Within DFT (r2SCAN), CoCa2O3F (Cmme) is found to have a magnetic moment of 0.00 μB/formula unit.
Within DFT (r2SCAN), AlRbF4 (Cmcm) is found to have a magnetic moment of 0.00 μB/formula unit.
BiW (Cmce) was studied in r²SCAN+rVV10, where its magnetic moment equals 0.00 μB/formula unit.
ZnFe3C (Pm-3m) was studied in DFT (r2SCAN), where its magnetic moment equals 7.00 μB/formula unit.
PuRh3B2 (P6/mmm) was studied in DFT (r2SCAN), where its magnetic moment equals 0.00 μB/formula unit.
NiCdO2 (Fd-3m) was studied in PW91 (remark: other calculations of this phase find no net moment), where its magnetic moment equals 2.00 μB/formula unit.
Within DFT (PBEsol), Pb3Zr5 (P63/mcm) is found to have a magnetic moment of 0.00 μB/formula unit.
Within DFT (PBE), BiCrSrBaO6 (F-43m) (remark: another spin order may be lower) is found to have a magnetic moment of 1.03 μB/formula unit.
perovskite RhLaO3 was studied in DFT (r2SCAN), where its magnetic moment equals 0.00 μB/formula unit.
LiBa4CuO10C2 (I-42m) was studied in DFT (r2SCAN), where its magnetic moment equals 0.00 μB/formula unit.
Within DFT (r2SCAN), Al3MnGe (Cm) is found to have a magnetic moment of 0.00 μB/formula unit.
Cu4LaSr (Pmmm) was studied in DFT (r2SCAN), where its magnetic moment equals 0.00 μB/formula unit.
Within DFT (r2SCAN), CoSmSrO4 (I4mm) (remark: 4f moments left out) is found to have a magnetic moment of 0.00 μB/formula unit.
Within r²SCAN+rVV10, Bi2Se3 (P21/c) is found to have a magnetic moment of 0.00 μB/formula unit.
InZr2N (P63/mmc) was studied in DFT-LDA, where its magnetic moment equals 0.00 μB/formula unit.
T-type Yb2S3 was studied in DFT (r2SCAN) (remark: the magnetic order is undecided), where its magnetic moment equals 0.99 μB/formula unit.
Pd4Cu2BaO8 (Cmmm) was studied in DFT (r2SCAN), where its magnetic moment equals 0.00 μB/formula unit.
Within hybrid DFT (HSE06), RuRb2Cl5Br (I4mm) (remark: other calculations of this phase find no net moment) is found to have a magnetic moment of 2.00 μB/formula unit.
Within DFT (PBE), orthorhombic NiLuO3 is found to have a magnetic moment of 1.0 μB/formula unit.
Within DFT (r2SCAN), RuMgF6 (R-3) is found to have a magnetic moment of 0.00 μB/formula unit.
Within r²SCAN+rVV10, SnPrNaSe3 (C2) (remark: 4f moments left out) is found to have a magnetic moment of 0.00 μB/formula unit.
AlPO4 (Cc) was studied in r²SCAN0, where its magnetic moment equals 0.00 μB/formula unit.
SnCuSc (F-43m) was studied in DFT (r2SCAN), where its magnetic moment equals 0.00 μB/formula unit.
Within BLYP+SOC, MnSi2 (I4/mmm) (remark: other calculations of this phase find no net moment) is found to have a magnetic moment of 0.92 μB/formula unit.
HgAgBr4 (C2/m) was studied in r²SCAN+rVV10, where its magnetic moment equals 0.00 μB/formula unit.
NbK2Br6 (P21/c) was studied in r²SCAN+rVV10, where its magnetic moment equals 1.00 μB/formula unit.
Within r²SCAN+rVV10, Pu2CaI6 (C2/m) is found to have a magnetic moment of 0.02 μB/formula unit.
Within DFT (PBE), Os2CaB2 (I4/mmm) is found to have a magnetic moment of 0.00 μB/formula unit.
Within r²SCAN+rVV10, GaKCs2Sb2 (Ibam) is found to have a magnetic moment of 0.00 μB/formula unit.
Within r²SCAN+rVV10, RuCs2Cl4F2 (I4/mmm) (remark: the magnetic order is undecided) is found to have a magnetic moment of 0.00 μB/formula unit.
Sr2MnRh4As3 (P-4m2) was studied in DFT (r2SCAN), where its magnetic moment equals 0.00 μB/formula unit.
Within r²SCAN+U, UNiBa2O6 (Fm-3m) is found to have a magnetic moment of 2.0 μB/formula unit.